Computed values

Compound & Symmetry & Theory & RI at 193 nm & Optical constant k at λ = 193 nm & n∞ (orientational average) & Refractive index difference ne − no \\
\hline
LiTiPtGa & F-43m & PBEsol & 1.081 & 2.461 & 4.498 & 0.000 \\